According to r²SCAN+rVV10, NiS5Ta (#63) (600 K) has a cubic forces at classical thermal displacements percent of harmonic of 25, a four phonon percent of heat carrying phonons scattering of 11 and a tunnelling percent of conductivity of 5.
At the DFT-r2SCAN level, BaO12Sn4Zn3 (#204) (300 K) shows a cubic forces at classical thermal displacements percent of harmonic of 15, a four phonon percent of heat carrying phonons scattering of 8 and a tunnelling percent of conductivity of 9.
At the r²SCAN+rVV10 level, rock-salt CaTe (Fm-3m) (at 300 K) shows a cubic forces at classical thermal displacements percent of harmonic of 19, a four phonon percent of heat carrying phonons scattering of 13 and a tunnelling percent of conductivity of 0.00.
According to r²SCAN+rVV10, Mg2Se4Si (#121) (300 K) has a cubic forces at classical thermal displacements percent of harmonic of 18, a four phonon percent of heat carrying phonons scattering of 12 and a tunnelling percent of conductivity of 2.
According to DFT-r2SCAN, BaCuO2 (barium cuprate) (#63) (300 K) has a cubic forces at classical thermal displacements percent of harmonic of 19, a four phonon percent of heat carrying phonons scattering of 17 and a tunnelling percent of conductivity of 6.
At the DFT-r2SCAN level, Ba2Li2S5U (#12) (300 K) shows a cubic forces at classical thermal displacements percent of harmonic of 20, a four phonon percent of heat carrying phonons scattering of 6 and a tunnelling percent of conductivity of 4.
At the r²SCAN+rVV10 level, CuF12Pt2 (#2) (300 K) shows a cubic forces at classical thermal displacements percent of harmonic of 17, a four phonon percent of heat carrying phonons scattering of 13 and a tunnelling percent of conductivity of 10.
At the DFT-r2SCAN level, BaCa2F6 (#12) (300 K) shows a cubic forces at classical thermal displacements percent of harmonic of 23, a four phonon percent of heat carrying phonons scattering of 27 and a tunnelling percent of conductivity of 21.
At the DFT-r2SCAN level, AuBaFS (#67) (300 K) shows a cubic forces at classical thermal displacements percent of harmonic of 24, a four phonon percent of heat carrying phonons scattering of 23 and a tunnelling percent of conductivity of 4.
At the r²SCAN+rVV10 level, C4H4Li2O6 (dilithium tartrate) (#20) (300 K) shows a cubic forces at classical thermal displacements percent of harmonic of 13.
At the DFT-r2SCAN level, CuU3O10 (P-1) (at 300 K) shows a cubic forces at classical thermal displacements percent of harmonic of 16, a four phonon percent of heat carrying phonons scattering of 11 and a tunnelling percent of conductivity of 8.
According to DFT-r2SCAN, GaSi23 (Pm-3n) (at 600 K) has a cubic forces at classical thermal displacements percent of harmonic of 24, a four phonon percent of heat carrying phonons scattering of 29 and a tunnelling percent of conductivity of 25.
At the DFT-r2SCAN level, Be2CaP2 (#164) (300 K) shows a cubic forces at classical thermal displacements percent of harmonic of 19, a four phonon percent of heat carrying phonons scattering of 6 and a tunnelling percent of conductivity of 1.
At the DFT-r2SCAN level, Ba3MgPt2O9 (P63/mmc) (at 600 K) shows a cubic forces at classical thermal displacements percent of harmonic of 23, a four phonon percent of heat carrying phonons scattering of 16 and a tunnelling percent of conductivity of 22.
According to DFT-r2SCAN, Ag2Mg2O6Te (#12) (600 K) has a cubic forces at classical thermal displacements percent of harmonic of 22, a four phonon percent of heat carrying phonons scattering of 18 and a tunnelling percent of conductivity of 7.
At the DFT-r2SCAN level, CoSnS (P21/c) (at 600 K) shows a cubic forces at classical thermal displacements percent of harmonic of 22, a four phonon percent of heat carrying phonons scattering of 4 and a tunnelling percent of conductivity of 3.
At the DFT-r2SCAN level, AsCu2P3Si2 (#5) (300 K) shows a cubic forces at classical thermal displacements percent of harmonic of 20, a four phonon percent of heat carrying phonons scattering of 7 and a tunnelling percent of conductivity of 1.
According to DFT-r2SCAN, KBiW2O8 (C2/c) (at 300 K) has a cubic forces at classical thermal displacements percent of harmonic of 15, a four phonon percent of heat carrying phonons scattering of 13 and a tunnelling percent of conductivity of 27.
According to DFT-r2SCAN, AsAuO4 (#15) (600 K) has a cubic forces at classical thermal displacements percent of harmonic of 21, a four phonon percent of heat carrying phonons scattering of 37 and a tunnelling percent of conductivity of 11.
According to r²SCAN+rVV10, LiPSe4Zn (#82) (600 K) has a cubic forces at classical thermal displacements percent of harmonic of 26, a four phonon percent of heat carrying phonons scattering of 25 and a tunnelling percent of conductivity of 11.
According to DFT-r2SCAN, CN3Ti4 (#221) (600 K) has a cubic forces at classical thermal displacements percent of harmonic of 15, a four phonon percent of heat carrying phonons scattering of 9 and a tunnelling percent of conductivity of 3.
At the r²SCAN+rVV10 level, Ba6IrP2Br3 (C2/m) (at 300 K) shows a cubic forces at classical thermal displacements percent of harmonic of 20, a four phonon percent of heat carrying phonons scattering of 15 and a tunnelling percent of conductivity of 9.
At the DFT-r2SCAN level, B2CoY (#62) (600 K) shows a cubic forces at classical thermal displacements percent of harmonic of 19, a four phonon percent of heat carrying phonons scattering of 6 and a tunnelling percent of conductivity of 2.
At the DFT-r2SCAN level, BaF10Ti2 (#15) (300 K) shows a cubic forces at classical thermal displacements percent of harmonic of 16, a four phonon percent of heat carrying phonons scattering of 19 and a tunnelling percent of conductivity of 40.
According to DFT-r2SCAN, MgGeP2 (magnesium germanium diphosphide) (#115) (300 K) has a cubic forces at classical thermal displacements percent of harmonic of 17, a four phonon percent of heat carrying phonons scattering of 8 and a tunnelling percent of conductivity of 0.00.
According to r²SCAN+rVV10, BiSbTe (#62) (600 K) has a cubic forces at classical thermal displacements percent of harmonic of 29, a four phonon percent of heat carrying phonons scattering of 23 and a tunnelling percent of conductivity of 14.
According to DFT-r2SCAN, FeIr3 (Pm-3m) (at 300 K) has a cubic forces at classical thermal displacements percent of harmonic of 16, a four phonon percent of heat carrying phonons scattering of 10 and a tunnelling percent of conductivity of 2.
At the DFT-r2SCAN level, CdSb2O6 (P-31m) (at 600 K) shows a cubic forces at classical thermal displacements percent of harmonic of 18, a four phonon percent of heat carrying phonons scattering of 14 and a tunnelling percent of conductivity of 7.
According to DFT-r2SCAN, CuAlTiS4 (Imma) (at 300 K) has a cubic forces at classical thermal displacements percent of harmonic of 20, a four phonon percent of heat carrying phonons scattering of 11 and a tunnelling percent of conductivity of 8.
According to DFT-r2SCAN, O6ScY3 (#206) (300 K) has a cubic forces at classical thermal displacements percent of harmonic of 14, a four phonon percent of heat carrying phonons scattering of 2 and a tunnelling percent of conductivity of 8.
At the DFT-r2SCAN level, morinite (NaCa2Al2(PO4)2(OH)F4·2H2O) (600 K) shows a cubic forces at classical thermal displacements percent of harmonic of 21, a four phonon percent of heat carrying phonons scattering of 13 and a tunnelling percent of conductivity of 46.
At the r²SCAN+rVV10 level, ZrSe3 (zirconium triselenide) (#11) (300 K) shows a cubic forces at classical thermal displacements percent of harmonic of 18, a four phonon percent of heat carrying phonons scattering of 14 and a tunnelling percent of conductivity of 2.